SevenNet-0 (machine-learned potential) predicts that Sb2O3 (space group P-3m1, No. 164) has a cell volume V (Z = 1) of 71.91 Å³.